DFT results

A-type Y2O3 (P-3m1) (at 600 K) was studied in r²SCAN, where its κ_lat (a axis) equals 3.0 W/m-K, its lattice contribution to the b-axis thermal conductivity equals 3.0 W/m-K and its LTC along the c-axis equals 2.9 W/m-K.